{"compound": "IrAl₂O₆", "space_group": "P4₂/mnm, No. 136", "method": "r²SCAN", "bulk modulus K [GPa]": 244}
{"compound": "Ge", "space_group": "Fd3̄m, No. 227", "system": "Ar interstitial migration, diamond-cubic, q = 0", "method": "r²SCAN", "three-dimensional migration energy [eV]": 1.26}